CuLaAsO in No. 129 was studied in r2SCAN, where its unit cell volume (Z = 2) equals 143.6 Å³ and its volume per atom equals 17.95 Å³.
C52H46Se4 in No. 2 was studied in HSE06+D3, where its unit cell volume equals 1164 Å³, its number of atoms in the cell equals 102 and its volume per atom equals 11.41 Å³.